Computed values

- Ti₂MnGe₂ [P4/mbm, no. 127]: r²SCAN ΔE_hull 54 meV per atom, crystal binding energy relative to isolated atoms 4.63 eV per atom, density of states at the Fermi level 0.50 per eV per atom, bare Sommerfeld coefficient 5.95 mJ/(mol K²), mass density 6.31 g/cm3
- Y2AsSe [R-3m]: r²SCAN ΔE_hull 0.0 meV per atom, crystal binding energy relative to isolated atoms 5.39 eV per atom, density of states at the Fermi level 0.34 per eV per atom, bare Sommerfeld coefficient 3.20 mJ/(mol K²), mass density 5.65 g/cm3
- Au₈Zn₅Ga [I4̄, no. 82]: r²SCAN ΔE_hull 87 meV per atom, crystal binding energy relative to isolated atoms 2.80 eV per atom, density of states at the Fermi level 0.29 per eV per atom, bare Sommerfeld coefficient 9.5 mJ/(mol K²), mass density 13.69 g/cm3, spin-orbit-corrected formation energy per atom -0.121 eV per atom
- Mo₂Si [P3̄1m, no. 162]: PBEsol+DMFT γ 3.117 mJ/(mol K²)
- Sc₂RhAu₆ [C2/m, no. 12]: r²SCAN ΔE_hull 45 meV per atom, crystal binding energy relative to isolated atoms 4.38 eV per atom, density of states at the Fermi level 0.32 per eV per atom, bare Sommerfeld coefficient 6.75 mJ/(mol K²), mass density 14.57 g/cm3, spin-orbit-corrected formation energy per atom -0.616 eV per atom
- BaCu₂Al₃ [Cmcm, no. 63]: r²SCAN ΔE_hull 0.0 meV per atom, crystal binding energy relative to isolated atoms 3.77 eV per atom, density of states at the Fermi level 0.21 per eV per atom, bare Sommerfeld coefficient 3.00 mJ/(mol K²), mass density 5.02 g/cm3
- ZrFeAl₂ [P2₁/m, no. 11]: r²SCAN ΔE_hull 86 meV per atom, crystal binding energy relative to isolated atoms 4.76 eV per atom, density of states at the Fermi level 0.33 per eV per atom, bare Sommerfeld coefficient 3.16 mJ/(mol K²), mass density 5.14 g/cm3
- a-La₁₂.₄Lu₁₁.₆Al₇.₇Hf₆.₉O₆₁.₄: r2SCAN+rVV10 (remark: a learned potential made the glass) vibrational entropy (300 K) 2.67 k_B per atom, phonon zero-point energy 62.8 meV per atom
- BaYAgTe₃ [Cmcm, no. 63]: r²SCAN softest optical mode frequency at q = 0 (negative if unstable) 36.46 cm-1, mean linear thermal expansivity at room temperature 16.73 10⁻⁶/K, macroscopic Grüneisen parameter at room temperature 1.520, heat capacity Cp at room temperature 150.12 J/(mol K), entropy (298.15 K) 285.54 J/(mol K)
- Mn₅NiSi₆ [P2₁, no. 4], double counting: fixed, bands: r2scan, kelvin: 600: r2SCAN+DMFT at 600 K with a fixed double counting magnetic-ion character at the poorer band edge in DMFT, set to 0 if gapless or if a wide band determines the gap 0.00 %, electronic heat capacity coefficient by DMFT 48 mJ/(mol K²)
- TiCoRuZn [F4̄3m, no. 216]: r²SCAN ΔE_hull 138 meV per atom, crystal binding energy relative to isolated atoms 4.60 eV per atom, density of states at the Fermi level 0.90 per eV per atom, bare Sommerfeld coefficient 8.52 mJ/(mol K²), mass density 8.63 g/cm3
- Y₂CuAl [Amm2, no. 38]: r²SCAN ΔE_hull 58 meV per atom, crystal binding energy relative to isolated atoms 4.24 eV per atom, density of states at the Fermi level 0.87 per eV per atom, bare Sommerfeld coefficient 8.20 mJ/(mol K²), mass density 4.77 g/cm3
- Ni₇Ge [Fm3̄m, no. 225], (001)-plane biaxial strain: +3.6%: PBEsol+DMFT γ 82.32 mJ/(mol K²)
- RbO [Immm, no. 71]: GGA-PBEsol softest optical mode frequency at q = 0 (negative if unstable) 91.13 cm-1, mean linear thermal expansivity at room temperature 28.37 10⁻⁶/K, macroscopic Grüneisen parameter at room temperature 1.445, heat capacity Cp at room temperature 46.52 J/(mol K), entropy (298.15 K) 71.06 J/(mol K)
- Sr₂Mg₃In [R3̄m, no. 166]: r²SCAN ΔE_hull 16 meV per atom, crystal binding energy relative to isolated atoms 2.11 eV per atom, density of states at the Fermi level 0.64 per eV per atom, bare Sommerfeld coefficient 9.00 mJ/(mol K²), mass density 3.34 g/cm3
- Ta₂VMo [P4/mmm, no. 123]: r²SCAN ΔE_hull 63 meV per atom, crystal binding energy relative to isolated atoms 6.66 eV per atom, density of states at the Fermi level 0.98 per eV per atom, bare Sommerfeld coefficient 9.24 mJ/(mol K²), mass density 12.84 g/cm3, spin-orbit-corrected formation energy per atom -0.117 eV per atom
- TaNbRu₂Co₂Al₂ [P4̄m2, no. 115], 2/2 superlattice: PBEsol+DMFT γ 35.560 mJ/(mol K²)
- CsTl₂NpBr₈ [P2/m, no. 10]: r2SCAN+U ΔE_hull 126 meV per atom, density of states at the Fermi level 0.17 per eV per atom, bare Sommerfeld coefficient 4.9 mJ/(mol K²), mass density 4.74 g/cm3, N(EF) including spin-orbit coupling 0.23 per eV per atom
- Hf₈C₃N₃S₂ [P3̄m1, no. 164]: r²SCAN ΔE_hull 100 meV per atom, crystal binding energy relative to isolated atoms 7.39 eV per atom, density of states at the Fermi level 0.26 per eV per atom, bare Sommerfeld coefficient 9.9 mJ/(mol K²), mass density 12.27 g/cm3, spin-orbit-corrected formation energy per atom -1.512 eV per atom
- Pd4Ni, (001) film, about 9 Å thick ({100} on the underlying cubic axes): PBEsol+DMFT γ 40.050 mJ/(mol K²)
- BaAu2Si2 [I4/mmm]: r²SCAN ΔE_hull 59 meV per atom, crystal binding energy relative to isolated atoms 4.11 eV per atom, density of states at the Fermi level 0.36 per eV per atom, bare Sommerfeld coefficient 4.25 mJ/(mol K²), mass density 9.16 g/cm3, spin-orbit-corrected formation energy per atom -0.482 eV per atom
- Na₂ZnGe₂S₆ [Cc, no. 9]: r²SCAN heat capacity at 50 K and constant volume 75 J/(mol K), heat capacity at 100 K and constant volume 151 J/(mol K), heat capacity at 200 K and constant volume 222 J/(mol K), heat capacity at 298 K and constant volume 248 J/(mol K), heat capacity at 600 K and constant volume 267 J/(mol K), heat capacity at 1000 K and constant volume 272 J/(mol K)
- (101̄0) RuIr₂Co₂ surface [P3̄m1, no. 164], 4.6 Å thick film: PBEsol+DMFT γ 80.10 mJ/(mol K²)
- Ti₂RhPdGa₂ [P6̄m2, no. 187]: PBEsol+DMFT γ 8.178 mJ/(mol K²)